{"formula": "Ti-W-Ru compound Ti3WRu2", "sg": "P4/mmm", "xc": "PET-OMAD-S (machine-learned potential)", "cell volume V [Å³]": 87.38, "number of atoms in the cell": 6}
{"formula": "CdZnSe2", "sg": "P-4m2", "xc": "PBEsol", "unit cell volume [Å³]": 100.7, "number of atoms in the cell": 4}
{"formula": "Fe2Cr3O8 (iron chromium oxide)", "sg": "C2/m", "xc": "r²SCAN+U", "volume of the unit cell (26 atoms) [Å³]": 288.3, "volume per atom [Å³]": 11.09}
{"formula": "CuZnAs2O7", "sg": "P21/c", "xc": "r²SCAN+U", "unit cell volume (44 atoms) [Å³]": 531.1}
{"formula": "AuInO2 (gold indium oxide)", "sg": "P4mm", "xc": "LDA", "conventional cell volume (Z = 1) [Å³]": 52.40}
{"formula": "Ta-Co compound TaCo8", "sg": "I4/mmm", "xc": "r2SCAN", "volume of the unit cell (Z = 2) [Å³]": 204.8}
{"formula": "nitrogen trifluoride", "sg": "P63", "xc": "r²SCAN+rVV10", "volume of the conventional unit cell (Z = 2) [Å³]": 115.4}
{"formula": "Ge3Si3N8", "sg": "P31c", "xc": "PBEsol", "unit cell volume [Å³]": 318.8, "number of formula units Z": 2}
{"formula": "CsCu2I3 (cesium copper iodide)", "sg": "Cmcm", "xc": "HSE06", "unit cell volume (Z = 4) [Å³]": 913.9, "volume per atom [Å³]": 38.08}
{"formula": "BaCaW2O8 (barium calcium tungsten oxide)", "sg": "I-4m2", "xc": "HSE06", "unit-cell volume [Å³]": 418.4, "number of atoms in the cell": 24}
{"formula": "SrGa4S7", "sg": "C2/c", "xc": "vdW-DF2", "volume of the unit cell (48 atoms) [Å³]": 1272, "volume per atom [Å³]": 26.50}
{"formula": "spinel cadmium gallate", "xc": "SevenNet-l3i5 (machine-learned potential)", "cell volume (Z = 8) [Å³]": 669.0}
{"formula": "Be2SnGeSb4", "sg": "I-4", "xc": "MACE-MPA-0 (machine-learned potential)", "unit-cell volume [Å³]": 435.9, "number of formula units Z": 2}
{"formula": "Ta3VSe10 (tantalum vanadium selenide)", "sg": "Amm2", "xc": "PET-OMAD-S (machine-learned potential)", "volume of the unit cell [Å³]": 887.8, "number of atoms in the cell": 28}
{"formula": "kesterite silver zinc tin sulfide", "xc": "HISS", "volume of the conventional unit cell (Z = 2) [Å³]": 367.6}
{"formula": "CsKScInO4", "sg": "P-1", "xc": "SevenNet-l3i5 (machine-learned potential)", "unit cell volume (Z = 2) [Å³]": 254.8}